At the HSEsol level, Al4AsP3 [Pm, no. 6] shows a unit cell volume of 166.4 Å³, a number of atoms in the cell of 8 and a volume per atom of 20.80 Å³. At the HSEsol level, TiSn3O5 [Pmc21, no. 26] shows a unit cell volume of 268.9 Å³ and a number of atoms in the cell of 18. According to PET-MAD-S 1.6 (machine-learned potential), MnNi2Ge2 [Cmcm] (remark: doubtful: a label or description may not fit the structure that was computed) has a unit cell volume (20 atoms) of 270.8 Å³. At the r2SCAN level, BaSrIrO4 [Cmcm] shows a unit cell volume of 412.1 Å³ and a number of formula units Z of 4. According to r2SCAN, GaHf3N5 [C2/m, no. 12] has a unit cell volume (Z = 4) of 455.8 Å³. At the r2SCAN level, TbCuAs2 [P4/nmm] shows a unit cell volume of 149.7 Å³ and a number of formula units Z of 2. At the PET-OMat-S (machine-learned potential) level, chromium titanium aluminum carbide [P63/mmc, no. 194] shows a unit cell volume of 131.6 Å³ and a number of atoms in the cell of 12. At the r2SCAN level, FeMoO4 [P2/c] shows a unit cell volume (12 atoms) of 144.5 Å³ and a volume per atom of 12.04 Å³. At the r2SCAN+rVV10 level, KTlAu2Se4 [P4/m, no. 83] shows a unit cell volume (8 atoms) of 214.6 Å³. According to r2SCAN+U, Ni3VO5 [P21/m, no. 11] has a unit cell volume (36 atoms) of 358.6 Å³ and a volume per atom of 9.960 Å³. At the r2SCAN level, Cu2HgSnTe4 [I-42m] shows a unit cell volume of 484.3 Å³ and a number of atoms in the cell of 16. At the r2SCAN level, Al2BAs3 [P3m1, no. 156] shows a unit cell volume (6 atoms) of 119.4 Å³ and a volume per atom of 19.90 Å³.